Simulation summary

Formula & Symmetry & System & Functional & DFT-RPBE adsorption energy E_ads of C [eV] \\
\hline
full-Heusler Ni2HfSn(110) slab & - & - & RPBE & 1.55 \\
hexagonal Ac-Mg-Zn compound AcMg3Zn2 & P6/mmm & - & RPBE & 2.14 \\
tetragonal ThScRh8B8 (thorium scandium rhodium boride) & P-4m2 & (001) surface & RPBE & 2.30 \\